Calculated properties

[r2SCAN] ordered Hf0.2Zr0.8N (Immm): unit cell volume = 239.1 Å³, number of atoms in the cell = 20
[r2SCAN] Ba3NaSbO6 (R-3c): cell volume (hexagonal axes, 66 atoms) = 1095 Å³, volume per atom = 16.59 Å³
[r2SCAN] chromium disilicide (Fddd): conventional cell volume (Z = 8) = 277.4 Å³, volume per atom = 11.56 Å³
[r2SCAN] Ti4B2N (Pmn21): unit cell volume (28 atoms) = 317.2 Å³, volume per atom = 11.33 Å³
[PBEsol] ordered In0.6Al0.4As0.4Sb0.6 (Cm): volume of the conventional unit cell (20 atoms) = 593.5 Å³, volume per atom = 29.67 Å³
[HSE06+D3] Bi2STeF2 (P3m1): cell volume (6 atoms) = 144.7 Å³
[r2SCAN+rVV10] AlLiGeS4 (I-4): conventional cell volume = 293.7 Å³, number of formula units Z = 2
[r2SCAN] CuCoS2 (R-3m): volume of the unit cell (hexagonal axes) = 192.7 Å³, number of atoms in the cell = 12, volume per atom = 16.06 Å³
[MACE-MPA-0 (machine-learned potential)] TiHfPbEuO6 (F-43m): unit cell volume (Z = 4) = 531.6 Å³, volume per atom = 13.29 Å³
[HSE03+SOC] Ag2Pd5S (I4mm): cell volume V (Z = 2) = 259.5 Å³
[MACE-MPA-0+D3(BJ) (machine-learned potential)] ordered Mg0.5Cd0.5S (P3m1): unit-cell volume = 95.01 Å³, number of atoms in the cell = 4
[SevenNet-0 (machine-learned potential)] Hf2PbSnO6 (Amm2): unit cell volume = 290.5 Å³, number of atoms in the cell = 20